Computed values

According to r²SCAN+rVV10, Fm-3m Al(110) grown on Ia-3 La2O3(110) (remark: this method failed a lab check: work of separation) has a work of separation of 1.55 J/m². According to r²SCAN+rVV10, Pnma GdAlO3(001) grown on Pnma GeS(001), lattice match 2 has a work of separation of 0.608 J/m², a shortest distance across of 1.88 Å and an interface dipole of 0.0209 eV. At the r²SCAN+rVV10 level, Imma BaAg2(112) grown on P212121 Ag2SiO3(011) (remark: this method failed a lab check: work of separation) shows a work of separation of 2.23 J/m². According to r²SCAN+rVV10, R-3m RbLuS2(0001) grown on Fm-3m CeO2(111) has a work of separation of 0.451 J/m², a shortest distance across of 3.23 Å and an interface dipole of -3.21 eV. At the r²SCAN+rVV10 level, a Cd(0001)/B-ended Mo2B(001) stack shows a work of separation of 1.96 J/m², a contact angle of 0 degrees and a spacing of 1.79 Å. At the r²SCAN+rVV10 level, Fm-3m ScN(100) grown on Pm-3m CsHgF3(100) shows a work of separation of 2.09 J/m², a shortest distance across of 2.22 Å and an interface dipole of -0.569 eV. At the r²SCAN+rVV10 level, P63/mmc Lu(10-10) grown on Fm-3m CaS(100) (remark: this method failed a lab check: work of separation) shows a work of separation of 0.840 J/m². At the r²SCAN+rVV10 level, an Au(001)/Nb2O5(110) stack (remark: this method failed a lab check: a work of adhesion's change between two substrates) shows a work of separation of 0.70 J/m², a work of adhesion (at most twice the metal's surface energy) of 0.70 J/m² and a contact angle of 120 degrees. According to r²SCAN+rVV10, I4/mcm Pt3Ge(101) grown on P42/mnm MoO2(100) has a work of separation of 1.46 J/m², a shortest distance across of 1.83 Å and a contact potential of -0.880 eV. According to r²SCAN+rVV10, a Be(0001)/MgO(110) stack (remark: this method failed a lab check: a work of adhesion's change between two substrates) has a work of separation of 1.89 J/m², a work of adhesion (at most twice the metal's surface energy) of 1.89 J/m² and a contact angle of 93.1 degrees. At the r²SCAN+rVV10 level, Pm-3n W(100) on Pbcn CaNb2O6(010) (remark: this method failed a lab check: work of separation) shows a work of separation of 2.32 J/m². At the r²SCAN+rVV10 level, Fm-3m Pd(100) on Cmcm ZrSi2(021) shows a work of separation of 4.26 J/m², a shortest distance across of 2.21 Å and a contact potential of 0.307 eV.